DFT results

CsInAl2Br8 in R-3 was studied in r2SCAN+SOC, where its r2SCAN band gap with spin-orbit coupling equals 3.91 eV.
Mn2WAl in Fm-3m was studied in r2SCAN, where its absorption cross section per particle volume (C_abs/V) for a small sphere immersed in water, 400 to 700 nm equals 9.8 μm²/μm³ and its absorption cross section per particle volume (C_abs/V) for a small sphere immersed in water, 700 to 1350 nm equals 4.6 μm²/μm³.
CdHfTeO6 in P-31c was studied in HSE06, where its computed energy gap equals 3.9 eV.
BaZrSi2O7 in P21/c was studied in r2SCAN, where its mean net atomic charge of Ba from Bader analysis equals 1.66 e, its mean net atomic charge of Zr from Bader analysis equals 2.78 e, its mean net atomic charge of Si from Bader analysis equals 3.32 e and its mean net atomic charge of O from Bader analysis equals -1.58 e.
Within r2SCAN+SOC, SrBiCuSe3 in P21/m (remark: The undoped crystal's own electrons and holes change the coefficient by 10 μV/K or more up to 10¹⁸ per cm³ at 300 K, up to 10¹⁹ at 600 K and up to 10²⁰ at 900 K, and the second set's often at heavier doping and lower temperature too. Those values, of which some even have their sign reversed, hang on the gap, and on giving electrons and holes the same relaxation time. r2SCAN usually makes a gap too narrow. HSE06 gives these bands a gap of 0.93 eV) is found to have an intrinsic conductivity per unit relaxation time (σ/τ) at room temperature of 0.0076 ×10¹⁸ per Ω m s, an intrinsic conductivity per unit relaxation time (σ/τ) at T = 600 K of 0.42 ×10¹⁸ per Ω m s and an intrinsic conductivity per unit relaxation time (σ/τ) at T = 900 K of 1.7 ×10¹⁸ per Ω m s.
Within r2SCAN, K3SmGa3B12S12I in P6322 is found to have an abs(CQ) for Ga of 24.3 MHz, a highest pure quadrupole resonance frequency of gallium of 13.2 MHz, a Vzz(I) of 0.91 ×10²¹ V/m², an asymmetry parameter of the electric field gradient at I of 0.00, an abs(CQ) for I of 15.2 MHz and a highest pure quadrupole resonance frequency of iodine of 4.56 MHz.
Within r2SCAN, LaAuAl in C2/m is found to have a volume of 25 Å³/atom.
Within optB86b-vdW, Ti4In3 in P6/mmm is found to have an average DOS within approximately ±0.2 eV of the Fermi level of 0.558 states/eV per atom.
Cs2CrPu3O12 in R-3m was studied in r2SCAN, where its m*_DOS (electrons) equals 2.4 m0, its NC (300 K) equals 9.1e+19 per cm³, its E(next same-spin CB) − E(lowest CB) equals 0.06 eV, its separation between Ec↑ and Ec↓ equals 0.68 eV, its effective hole mass equals 3.7 m0 and its m*_DOS,h equals 3.0 m0.
the Ru (0001)/1L SnSe2 contact was studied in r2SCAN+rVV10 with HSE06 band edges (remark: the sheet didn't stay whole; this method failed a lab check: a barrier's change between two contacts, against spectra), where its n-type Schottky barrier height equals 0.30 eV and its p-type Schottky barrier height equals 1.135 eV.
Within HSE06, Cs3Mn3V4O16 in P-1 is found to have a computed energy gap of 2.5 eV.
Within r2SCAN, ScNi2Sn3 in I4/mmm is found to have a mean atoms-in-molecules (AIM) basin volume for Sc of 13.3 Å³, a mean atoms-in-molecules (AIM) basin volume for Ni of 16.6 Å³ and a mean atoms-in-molecules (AIM) basin volume for Sn of 24.3 Å³.
Within r2SCAN+rVV10, P21/m V2O5(001) on Pnma MoO3(100) is found to have an interface separation energy of 0.158 J m-2, a minimum interfacial distance of 2.57 angstrom and an interface dipole of -0.0423 eV.
Within r2SCAN, LuInO3 in Cmc21 (remark: doubtful: it includes the strain energy of another functional's geometry) is found to have an E_form of -2.8 eV/atom.
Within PBEsol, In3AlS6 in R3 is found to have a wavenumber of the lowest-lying optical phonon at the Brillouin zone centre (negative if imaginary) of 68.78 cm-1.
Within HSE06, TaMoRh8 in Cmmm is found to have an average DOS within approximately ±0.4 eV of the Fermi level of 0.705 states/eV per atom.
pyrochlore Hg2Ni2OF6 was studied in r2SCAN+U, where its 1D u_rms(Hg) at 0 K equals 0.034 angstrom, its 1D u_rms(Ni) at 0 K equals 0.039 angstrom, its 1D u_rms(O) at 0 K equals 0.059 angstrom and its 1D u_rms(F) at 0 K equals 0.062 angstrom.
A H interstitial in U3HfN4 in P2/c was studied in r2SCAN, where its binding energy of an extra hydrogen atom to the host lattice equals -0.22 eV, its volume change on inserting one H atom equals 4.5 Å³ and its change in total magnetization of the cell upon insertion of one H atom equals 1.42 μB.
Zr2MnAl3 in P63/mmc was studied in r2SCAN, where its E_form equals -0.5 eV/atom.
Within r2SCAN, PbTh2N2 in I4/mmm is found to have a reflectivity for light of wavelength 450 nm of 40 %, a reflectivity for light of wavelength 550 nm of 25 %, a reflectivity for light of wavelength 633 nm of 16 % and a reflectivity for light of wavelength 650 nm of 17 %.
amorphous B70Si30 oxynitride with 40% N was studied in r2SCAN+rVV10 (remark: a learned potential made the glass), where its ρ equals 2.121 g cm⁻³, its elastic modulus equals 71.5 GPa, its average cation coordination number equals 3.23, its mean bond length equals 1.510 angstrom and its formation energy relative to the pure elements equals -1.89 eV/atom.
Within r2SCAN, Hf6Ni2N in C2/m is found to have a mean atoms-in-molecules (AIM) basin volume for Hf of 17.1 Å³, a mean atoms-in-molecules (AIM) basin volume for Ni of 20.4 Å³ and a mean atoms-in-molecules (AIM) basin volume for N of 11.8 Å³.
Sr2Cr3As2O2 in I-4m2 ((001) in-plane biaxial strain of -3%) was studied in HSEsol, where its computed energy gap equals 0.0 eV.
Within SevenNet-l3i5 (machine-learned potential), La3Cu4Al4 in I-43m is found to have an E_form of -0.4 eV/atom.